Computed values

With HSE06, we obtain for a slab cut parallel to the (001) plane of HfGe (approximately 10 Å thick, with Ni on the outermost Ge sites) an electronic DOS in a window of about ±0.2 eV centered on the Fermi energy of 0.512 states/eV per atom.

With r2SCAN+rVV10, we obtain for substitutional hafnium on the zinc site in B1 ZnO (1 of 27 replaced) a computed largest eigenvalue gap in the neighborhood of the Fermi level of 1.467 eV and a computed E_gap (HOMO-LUMO) of 0.000 eV. Experiment gives undoped ZnO (P63mc) a band gap of 3.2 eV (bulk).

Calculations on AuLu₂ in Pnma with r2SCAN yield a bulk modulus of 80 GPa.

With r2SCAN, we obtain for Rh₆Nb₂B in Fm-3m a second-order elastic constant C11 of 404 GPa, a second-order elastic constant C12 of 199 GPa and a second-order elastic constant C44 of 113 GPa.

With r2SCAN, we obtain for SnHfCuS₄ in Imma a ħω_p (intraband, unscreened) of 2.46 eV, a smallest eigenvalue of the unscreened plasma frequency tensor of 1.88 eV, a lowest-energy plasmon of 0.90 eV, a spectral width of the transmission window above the plasmon of 0.14 eV, a solar-weighted absorptance of an optically thick sample of 68 % and a daylight transmission at 10 nm thickness of 51 %.

Calculations on Ga₂SrS₄ in Ama2 with r2SCAN yield a V/N of 24 Å³/atom.

With r2SCAN+rVV10, we obtain for TaNa₂Cl₆ in P2₁/c a magnitude of the spin contribution to the tantalum magnetic moment in the presence of SOC of 0.53 μB and a total m_s (with SOC) of 0.97 μB per formula unit.

With r2SCAN+rVV10, we obtain for Cu₂TeS₃ in P-1 (spin-unpolarized) a V/N of 20 Å³/atom.

Calculations on Mg8Sn2Si in C2/m with r2SCAN yield a Bader volume averaged over Mg sites of 11.3 Å³, a Bader volume averaged over Sn sites of 53.9 Å³ and a Bader volume averaged over Si sites of 51.2 Å³.

Calculations on TaSi₂C₃ in P3m1 with HSE06 yield a computed electronic band gap of 0.0 eV.

With r2SCAN+rVV10, we obtain for Ba₂HOBr in Cmme a Ba–O nearest-neighbor distance of 2.46 angstrom, a Ba–H nearest-neighbor distance of 2.64 angstrom and a Ba–Br nearest-neighbor distance of 3.57 angstrom.

Calculations on TiN(001) on CdF2(110) (fluorite structure) with r2SCAN+rVV10 (remark: this method failed a lab check: a work of adhesion's change between two substrates) yield a work of interfacial separation per unit area of 1.62 J m⁻², a work of adhesion W_ad (at most 2γ_metal) of 1.62 J m⁻² and a wetting angle of 95 degrees.

Calculations on interstitial hydrogen in Tb₂BaS₄ in Pnma with DD-RSH-CAM (remark: 4f levels left out) yield a (+/-) transition level above the valence band of 2.28 eV and a (+/-) transition level below the conduction band of 0.76 eV.

Calculations on Rh on Na's site in NaRhZrO4 in Imma (in the growth that favours it most) with r2SCAN with HSE06 band edges (remark: further charges may be stable) yield a defect formation energy with E_F halfway between the VBM and CBM of 2.05 eV.

Calculations on Ti3AuO in Pm-3m with r2SCAN yield a L* of 80, an a* value of -9, a CIELAB b* of 6 and a chroma in the CIE L*a*b* colour space of 11.

With r2SCAN, we obtain for NiErGe in Pnma a V_zz at the Ni nucleus of 3.09 ×10²¹ V/m², an asymmetry parameter η of the Ni EFG tensor of 0.76, an absolute value of the nuclear quadrupole coupling constant of nickel of 12.1 MHz, a highest NQR transition frequency for Ni of 6.61 MHz, a V_zz at the Ge nucleus of 6.63 ×10²¹ V/m² and an asymmetry parameter η of the Ge EFG tensor of 0.27.

With r2SCAN+rVV10, we obtain for AgSrSb₂ in P4/nmm an electronic density of states at the Fermi level N(E_F) of 0.57 per eV per atom.

Calculations on La6IrO12 in R-3 with r2SCAN shifted to the HSE06 gap yield a long-wavelength refractive index of 2.18, a high-frequency dielectric constant of 4.76, an index of refraction n for 589 nm light of 2.35, a Δn (long-wavelength limit) of 0.053, a birefringence at a wavelength of 589 nm of 0.058 and a direct-transition absorption onset at α = 1 × 10⁴ cm⁻¹ of 2.38 eV.

Calculations on Pb₄SeTe₃ in P4/mmm with PBEsol yield a lowest optical-branch frequency at the BZ center (negative for an imaginary mode) of -33.93 cm⁻¹.

Calculations on interstitial hydrogen in ZnLa₂BaO₅ in I4/mcm with HSE06 yield a (+/-) transition level above the valence band of 3.36 eV and a (+/-) transition level below the conduction band of 1.29 eV.

With r2SCAN+SOC, we obtain for CdHgMg₂Se₄ in I-42m an intrinsic thermopower at 900 K with a scattering rate proportional to the density of states of -803 μV K⁻¹.

With r2SCAN with HSE06 band edges, we obtain for substitutional arsenic on the oxygen site in polar orthorhombic ZrO₂ (Wyckoff site 4a, (x, y, z) = (0.13, 0.43, 0.36), atomic chemical potentials minimizing the defect formation energy) (remark: further charges may be stable) a defect formation energy with E_F halfway between the VBM and CBM of 4.56 eV.

With r2SCAN, we obtain for Ca3Ag2Al7 in R-3m a plasma frequency along the a axis of 5.2 eV and a c-axis plasma frequency of 3.6 eV.

Calculations on Hf2CS MAX phase in P63/mmc with r2SCAN yield a shear modulus μ of 132 GPa, a modulus of elasticity in tension of 320 GPa, a Poisson's ratio ν of 0.21, a calculated density of 11.2 g/cm3, a modulus of hydrostatic compression of 183 GPa and a universal elastic anisotropy index of 0.07.